Within PET-OMAD-S (machine-learned potential), Re3N (space group P-6m2) is found to have a volume of the unit cell (Z = 1) of 48.36 Å³.
trigonal W<sub>2</sub>Nb<sub>2</sub>S<sub>7</sub>Se (space group P3m1, #156) was studied in GFN1-xTB (tight binding) (remark: doubtful: it relaxed to a cell whose proportions differ from the given one's by over 8%), where its volume of the unit cell equals 201.7 Å³, its number of atoms in the cell equals 12 and its volume per atom equals 16.80 Å³.
tetragonal CuVSb (space group I4/mmm, #139) was studied in r2SCAN meta-GGA, where its volume of the unit cell equals 201.2 Å³ and its number of atoms in the cell equals 12.
monoclinic HfIn<sub>2</sub>Cl<sub>2</sub>Br<sub>4</sub> (space group C2/m, #12) was studied in r2SCAN meta-GGA, where its volume of the unit cell equals 565.4 Å³, its number of atoms in the cell equals 18 and its volume per atom equals 31.41 Å³.
Within TPSS, cubic perovskite strontium ferrate(IV) is found to have a volume of the unit cell (Z = 1) of 56.19 Å³.
Within PET-OMat-S (machine-learned potential), orthorhombic Pd<sub>3</sub>Ni<sub>2</sub>Ir<sub>4</sub> (space group Immm, #71) is found to have a volume of the unit cell (18 atoms) of 251.8 Å³.
orthorhombic NbTaFe<sub>2</sub>O<sub>8</sub> (space group Imm2, #44) was studied in PET-OMat-S (machine-learned potential) (remark: not the ground state), where its volume of the unit cell equals 277.4 Å³ and its number of atoms in the cell equals 24.
hexagonal MoZrHfN<sub>3</sub> (space group P6<sub>3</sub>mc, #186) was studied in PET-OMat-S (machine-learned potential), where its volume of the unit cell (Z = 2) equals 134.5 Å³.
orthorhombic MoV<sub>3</sub> (space group Cmcm, #63) was studied in r²SCAN+SOC, where its volume of the unit cell equals 220.7 Å³ and its number of atoms in the cell equals 16.
Within r²SCAN+rVV10, monoclinic NbRbOBr<sub>2</sub>Cl<sub>2</sub> (space group C2, #5) is found to have a volume of the unit cell of 377.9 Å³, a number of atoms in the cell of 14 and a volume per atom of 26.99 Å³.
Within r2SCAN meta-GGA, orthorhombic Ga<sub>3</sub>IrY<sub>4</sub> (space group Pmm2, #25) is found to have a volume of the unit cell (Z = 1) of 185.5 Å³ and a volume per atom of 23.19 Å³.
tetragonal NbSnBaKO<sub>6</sub> (space group P4/nmm, #129) was studied in r2SCAN meta-GGA, where its volume of the unit cell (20 atoms) equals 269.4 Å³ and its volume per atom equals 13.47 Å³.